Simulation summary

Within HSE06 hybrid DFT, CsIn3 (I-4m2) (-1.5% uniaxial strain along [001]) is found to have a calculated bandgap of 0.24 eV.